We ran r²SCAN with HSE06 band edges on Ni3Ge on SiGe(110) and found that its ΦBn is 0.641 eV and its ΦBp is 0.393 eV.
We ran HSE06 hybrid DFT on NaBaHgSb (F-43m) (remark: doubtful) and found that its directionally averaged hole effective mass (harmonic mean) is 0.914 m_e.